First-principles data

Task: estimate the r2SCAN result for CuSi2P3 (Cmc21) (no spin).
Answer: formation energy -0.27 eV per atom

Q: What does PBEsol give for rhombohedral ScInN₂ (scandium indium nitride) (R3̄m, No. 166)?
A: The formation energy is -0.95 eV per atom.

Q: What does r2SCAN+U give for Ni4Sb2O9 (Cc)?
A: The formation energy is -1.43 eV per atom.

Task: estimate the PBEsol result for tetragonal intermetallic Ta₂Ru (P4₂/mnm, No. 136).
Answer: formation energy -0.27 eV per atom

Q: What does r2SCAN give for monoclinic BaPaF₇ (barium protactinium fluoride) (P2₁/m, No. 11)?
A: The formation energy is -4.16 eV per atom.

Task: estimate the r2SCAN result for monoclinic Li₃Ga₂H₈(BH₄) (P2/c, No. 13).
Answer: formation energy -0.22 eV per atom

Task: estimate the r2SCAN result for orthorhombic dimagnesium silicate (Mg₂SiO₄) (Pmma, No. 51).
Answer: formation energy -3.00 eV per atom
When Mg2SiO4 (forsterite, Pnma) is measured, the formation enthalpy is -2176.9 kJ/mol (298 K).

Q: What does r2SCAN give for hexagonal ScCr₆Ge₆ (scandium chromium germanide) (P6/mmm, No. 191) (ISPIN = 1)?
A: The formation energy is -0.07 eV per atom.

Task: estimate the PBEsol result for cubic intermetallic ScRhPdPb (F4̄3m, No. 216).
Answer: formation energy -0.61 eV per atom

Q: What does r2SCAN give for KZr2CO2 (P-3m1)?
A: The formation energy is -2.21 eV per atom.

Q: What does r2SCAN+rVV10 give for cubic RbCaAlF₆ (rubidium calcium aluminum fluoride) (F4̄3m, No. 216)?
A: The formation energy is -3.85 eV per atom.

Q: What does r2SCAN give for cubic PuCoH₈ (plutonium cobalt hydride) (Fm3̄m, No. 225)?
A: The formation energy is -0.06 eV per atom.